DFT results

- Fr2NiO2 [I4/mmm]: r2SCAN+U+rVV10 shifted to the HSE06 gap refractive index in the long-wavelength limit 1.83, high-frequency dielectric constant ε∞ 3.34, 589 nm refractive index 1.87, birefringence Δn at long wavelengths 0.210, birefringence at 589 nm 0.249, V-number 24
- Y4MgAg2Au [R-3m]: r²SCAN L* value 74, a* value 1, CIELAB b* 4, CIELAB chroma C* 4